Computed values

| Crystal | Space group | Method | Remark | Result |
|---|---|---|---|---|
| Ca4PSbO | I4mm | MACE-MPA-0 (machine-learned potential) | - | conventional cell volume 343.2 Å³; number of atoms in the cell 14; volume per atom 24.51 Å³ |
| Pd5IrSe12 | C2/m | r²SCAN+rVV10 | - | volume of the unit cell 751.3 Å³; number of formula units Z 2 |
| Br2 Cd1 Cl2 K2 | I4/mmm, No. 139 | PBE0 | - | unit cell volume 453.2 Å³; number of atoms in the cell 14 |
| L10 PtMn | - | LDA | not the ground state; doubtful: it relaxed to a cell whose proportions differ from the given one's by over 8% | volume of the conventional unit cell (Z = 1) 25.55 Å³ |
| O6 Pb2 Ru1 Zr1 | Fm-3m, No. 225 | PBEsol | - | cell volume (Z = 4) 519.9 Å³ |
| As5 Ga6 P1 | Cm, No. 8 | PBEsol | - | conventional cell volume (Z = 2) 533.0 Å³ |
| Ag1 Ca1 F6 V1 | P-31c, No. 163 | PBE+U | - | cell volume 270.5 Å³; number of atoms in the cell 18 |
| Co1 V5 | Cmmm, No. 65 | r2SCAN | - | unit cell volume 152.4 Å³; number of atoms in the cell 12 |
| Al1 As4 B1 Ga1 In1 | Pm, No. 6 | PET-OMAD-S (machine-learned potential) | - | unit cell volume 171.4 Å³; number of atoms in the cell 8 |
| Al1 Mn1 V1 | I4mm, No. 107 | SCAN+rVV10 | - | cell volume (6 atoms) 74.91 Å³ |
| MgZn4Te5 | I-4m2 | r2SCAN | - | volume of the unit cell 591.7 Å³; number of formula units Z 2 |
| Cd2SeTe | R3m | bond-order (force field) | - | unit cell volume (hexagonal axes) 367.9 Å³; number of atoms in the cell 12 |